At the DFT (r2SCAN) level, rhombohedral NiFeO3 in R32 shows a total spin moment of 0.00 μB per formula unit. At the DFT (r2SCAN) level, orthorhombic Ti2VSi6 in Cmcm shows a total spin moment of 0.00 μB per formula unit. At the r2SCAN+U level, monoclinic Ba2YMoO6 in C2/m shows a total spin moment of 0.00 μB per formula unit. According to rev-vdW-DF2, orthorhombic CsSnF3 in Cmcm has a total spin moment of 0.00 μB per formula unit. At the r2SCAN+U level, hollandite-type MnO2 shows a total spin moment of 0.00 μB per formula unit. According to LAK, orthorhombic NdGaO3 (remark: other calculations of this phase find no net moment) has a total spin moment of 3.0 μB per formula unit. According to hybrid DFT (HSE06), tetragonal Pt4Ni in I4/mmm (remark: doubtful; another spin order may be lower) has a total spin moment of 2.83 μB per formula unit. According to DFT (r2SCAN), trigonal LiMnSe2 in P-3m1 (remark: the magnetic order is undecided) has a total spin moment of 4.0 μB per formula unit. According to DFT (r2SCAN), triclinic CuGa2Se3S in P1 has a total spin moment of 0.4 μB per formula unit. At the DFT (r2SCAN) level, cubic ZnGaAl6 in Fm-3m shows a total spin moment of 0.00 μB per formula unit. According to SCAN, trigonal MnFe2Co in P3m1 (remark: another spin order may be lower) has a total spin moment of 10.01 μB per formula unit. At the DFT (r2SCAN) level, NbCr2O6 in Aea2 (remark: another spin order may be lower) shows a total spin moment of 5.00 μB per formula unit.